Within DFT (r2SCAN), ordered Sn0.1Ge0.3Si0.6 (space group I-4m2) is found to have a min. optical phonon freq. at Γ (imag. as negative) of 69.68 cm^-1.
Within DFT (PBEsol), WIr7 (space group Fm-3m) is found to have a min. optical phonon freq. at Γ (imag. as negative) of 97.58 cm^-1, an electron-phonon coupling parameter of 0.330 and a mean free path of electrons at 300 K of 10.10 nm.
Within rVV10, YGeTe3 (space group P-31m) (constrained to the ScGeTe3 lattice) is found to have a min. optical phonon freq. at Γ (imag. as negative) of 39.11 cm^-1.
Ga3P2As (space group Pmm2) was studied in DFT (r2SCAN), where its min. optical phonon freq. at Γ (imag. as negative) equals 67.21 cm^-1, its lattice thermal conductivity (κ_xx + κ_yy + κ_zz)/3 at 300 K equals 41.03 W/(m K) and its isotropic average of the lattice thermal conductivity tensor at 300 K in the absence of isotopic disorder equals 42.20 W/(m K).
K2PtTe2 (space group Cmc21) was studied in r2SCAN+D3(BJ)-ATM, where its min. optical phonon freq. at Γ (imag. as negative) equals 13.51 cm^-1, its orientationally averaged electronic relative permittivity ε_r,∞ equals 6.261 and its polarization-averaged long-wavelength refractive index equals 2.502.
TiPdIrAu (space group I-4m2) was studied in DFT (r2SCAN), where its min. optical phonon freq. at Γ (imag. as negative) equals 107.7 cm^-1, its phonon-limited basal-plane resistivity at 300 K equals 22.20 μΩ cm, its e-ph resistivity at 300 K (I ∥ c) equals 11.33 μΩ cm, its electron-phonon coupling parameter equals 0.287 and its mean free path of electrons at 300 K equals 8.912 nm.
Within DFT (PBEsol), TiGe (space group P-6m2) is found to have a min. optical phonon freq. at Γ (imag. as negative) of -51.96 cm^-1.
Within hybrid DFT (HSE06), ordered TiPtNiIn0.5Al0.5 (space group P-4m2) (at a pressure of 9 GPa) is found to have a min. optical phonon freq. at Γ (imag. as negative) of 73.11 cm^-1.